Calculated properties

With DFT-PBEsol, we obtain for Sc3Ni2Zn (P4/mmm) a volume of 16.1 Å³ per atom.
Calculations on rhombohedral LuRbSe2 (R-3m, #166) with r²SCAN+rVV10 yield a mean on site force constant (Rb) of 38 N/m, a mean on site force constant (Lu) of 119 N/m and a mean on site force constant (Se) of 94 N/m.